Calculated properties

Crystal  Symmetry  System  Method  Remark  Result  experiment
amorphous In2O3  -  In vacancy  HSE06 hybrid DFT  this method failed its lab check; a learned potential made the glass  standard deviation over sites of the -2/-3 transition level above the valence band edge 0.14 eV; standard deviation over sites of the -1/-3 transition level above the valence band edge 0.13 eV  -
NpTa2N4  Cmcm  -  r2SCAN meta-GGA  -  magnitude of ms(Np) with SOC 2.87 μ_B  -
NiCo2O4  Imma  -  r2SCAN+U  -  ρ 5.91 g/cm^3  NiCo2O4 (spinel, Fd-3m): density = 5.99 g/cm³ (powder, theoretical (X-ray) density)
AsFMg2O4  Cc  -  r2SCAN meta-GGA  signs depend on the cell's orientation  linear EO (Pockels) coefficient r11 -0.58 pm/V; linear EO (Pockels) coefficient r33 -0.28 pm/V; linear EO (Pockels) coefficient r23 -0.26 pm/V; linear EO (Pockels) coefficient r21 -0.24 pm/V; linear EO (Pockels) coefficient r13 -0.22 pm/V; linear EO (Pockels) coefficient r31 -0.17 pm/V  -